compound; symmetry; system; functional; remark; result; experimental value
HfSiO4; I41/amd; F_O defect; HSE06 hybrid DFT; shallow levels aren't counted; highest stable charge state 1 e; -
Zn3Mg2SSe4; R3m; -; PET-OMat-S (machine-learned potential); -; "Hill shear modulus 22.05 GPa; VRH-averaged elastic modulus E 58.07 GPa; elastic stiffness c11 88.97 GPa; elastic stiffness c12 38.09 GPa; elastic stiffness c13 31.54 GPa; elastic stiffness c33 94.74 GPa"; -
γ′-Co3Ti; -; -; PBEsol+DMFT; -; "highest long-lived on-site d-electron moment in the paramagnetic (PM) phase 0.341 Bohr magnetons; instantaneous d-shell moment (maximum over sites) 1.617 Bohr magnetons; quasiparticle mass renormalisation 1.627"; -
GdNaF4; I41/amd; -; r²SCAN shifted to the HSE06 gap; -; "zero-frequency electronic refractive index 1.47; ε_inf 2.16; index of refraction at 589 nm 1.48; long-wavelength refractive-index anisotropy 0.007; 589 nm birefringence 0.007; Abbe number 110"; GdNaF4 (hexagonal, P-6): refractive index = 1.483 (in the basal plane)
Rb2BaCd2Se4; C2/m; -; r²SCAN+rVV10; -; "distance between the nearest cadmium and selenium atoms 2.58 Å; distance between the nearest barium and selenium atoms 3.21 Å; distance between the nearest rubidium and selenium atoms 3.54 Å"; -
Zn2SiTe4; I-42m; -; HSE06 hybrid DFT; -; "theoretical minimum direct band gap 2.30 eV; theoretical Eg^SOC 1.67 eV; theoretical direct band gap with SOC 2.24 eV"; -
Ni4TiHf2Sb4; I-42m; -; r2SCAN meta-GGA; without LO-TO splitting; ω_max(Γ) 257 cm^-1; -
amorphous Si3N4; -; Ti on Si's site; HSE06 hybrid DFT; "this method failed its lab check in oxides; a learned potential made the glass"; standard deviation of the thermodynamic transition level ε(0/-1) with respect to the VBM, over sites 0.33 eV; -
Cu4Pd7Cr; C2/m; -; r2SCAN meta-GGA; -; DOS at the Fermi level 0.57 per eV per atom; -
Na4Rb2KCsTe4; I4mm; -; MACE-MPA-0 (machine-learned potential); -; lowest optical phonon frequency at Γ (imaginary shown as negative) 44.54 cm^-1; -
Cu2NiAsO6; C2/c; -; r²SCAN+U; -; heat of formation -1.02 eV/atom; -
Cs2Se2O5; Cm; -; r²SCAN+rVV10; -; "B/G 2.07; speed of sound (longitudinal) 3.01 km s⁻¹; transverse sound velocity 1.63 km s⁻¹; Debye sound velocity vD 1.82 km s⁻¹; characteristic Debye temperature Θ 197 K; minimum lattice thermal conductivity κ_min 0.46 W/m-K"; -